Simulation summary

- Rb3CoF5 in #127: PBE+U unit-cell volume (18 atoms) 372.1 Å³
- Ta8Ni3Pt in #89: PET-OMat-S (machine-learned potential) unit cell volume 194.1 Å³, number of atoms in the cell 12, volume per atom 16.18 Å³
- Sr2Mg3O5 in #12: DFT-r2SCAN cell volume 1010 Å³, number of formula units Z 8
- Y4As2O in #139: r2SCAN+rVV10 cell volume V (14 atoms) 303.4 Å³
- MgRh2 in Fd-3m: HSEsol unit-cell volume (24 atoms) 367.3 Å³
- tungsten trioxide (WO3) in #173: DFT-PBEsol unit cell volume 95.42 Å³, number of formula units Z 2, volume per atom 11.93 Å³
- Ti2CSi in #25: MACE-MPA-0 (machine-learned potential) unit-cell volume 53.53 Å³, number of atoms in the cell 4
- Fe2SeTe in #187: PET-OMat-S (machine-learned potential) unit cell volume 72.25 Å³, number of formula units Z 1
- ruthenium (Ru) in #63: DFT-PBE volume of the conventional unit cell 55.02 Å³, number of atoms in the cell 4
- HgPbSTe in #160: DFT (LDA) unit cell volume (hexagonal axes, 12 atoms) 342.0 Å³, volume per atom 28.50 Å³
- Th3Au4Sn4 in #121: DFT-r2SCAN volume of the conventional unit cell (Z = 2) 630.3 Å³
- CuAlO2 in P4mm: AM05 (remark: doubtful) cell volume V 41.53 Å³, number of formula units Z 1
- SnSi7C8 in #6: GFN1-xTB (tight binding) conventional cell volume 184.0 Å³, number of formula units Z 1
- Mg4HfSnSi2N8 in #1: DFT-PBEsol cell volume V 195.4 Å³, number of formula units Z 1
- W2CrSe4Te2 in #156: r2SCAN+rVV10 unit cell volume (Z = 1) 202.1 Å³
- Fe4Pd3Ni in C2/m: DFT-PBEsol unit cell volume (Z = 2) 202.8 Å³
- Cd5ZnS6 in #156: Stillinger-Weber (force field) volume of the unit cell (Z = 1) 286.6 Å³
- CaGaO in P4/nmm: DFT-r2SCAN cell volume (Z = 2) 98.81 Å³
- TaNbSi in P3m1: DFT-PBEsol volume of the unit cell 51.57 Å³, number of atoms in the cell 3
- BeCd3S2Se2 in #156: PET-OMAD-S (machine-learned potential) unit-cell volume 188.5 Å³, number of atoms in the cell 8, volume per atom 23.57 Å³
- SrCuAsH in #129: r2SCAN+rVV10 cell volume V (8 atoms) 138.6 Å³
- Hg5Se4Te in I-4m2: revPBE+D3(BJ) cell volume (20 atoms) 607.1 Å³
- CaMnSe2 in P3m1: DFT-r2SCAN unit cell volume 104.8 Å³, number of atoms in the cell 4
- InPN2 in P3m1: DFT-PBEsol unit-cell volume (4 atoms) 57.47 Å³
- CaLa2CuAl3Ge2 in #38: DFT-r2SCAN unit-cell volume (Z = 2) 395.3 Å³
- Fe3Ir in #123: DFT-r2SCAN unit cell volume 50.96 Å³, number of formula units Z 1
- RuSn2 in I4/mcm: DFT-PBEsol unit cell volume (12 atoms) 230.7 Å³
- Pb2Sb2O5 in P-3m1: rev-vdW-DF2 unit cell volume (9 atoms) 149.8 Å³
- GaSe in Fm-3m: optB88-vdW cell volume 173.8 Å³, number of atoms in the cell 8
- Ga2SiO5 in #62: SevenNet-0 (machine-learned potential) unit cell volume 375.2 Å³, number of formula units Z 4
- Ni8Ga in #139: DFT-PBEsol conventional cell volume 191.3 Å³, number of atoms in the cell 18
- Ir3Te4Se2 in #12: DFT-r2SCAN conventional cell volume 415.6 Å³, number of formula units Z 2, volume per atom 23.09 Å³